formula; symmetry; method; result
Co2Ir; C2/m; r²SCAN; "elastic constant C11 373 GPa; elastic constant C12 193 GPa; elastic constant C13 132 GPa; elastic constant C22 327 GPa; elastic constant C23 181 GPa; elastic constant C33 375 GPa"
Ba5Ta2O9(O2); C2/c; r²SCAN; "elastic constant C44 35.7 GPa; elastic constant C55 39.9 GPa; elastic constant C66 36.0 GPa; elastic constant C15 15.6 GPa; elastic constant C25 6.4 GPa; elastic constant C35 -0.5 GPa"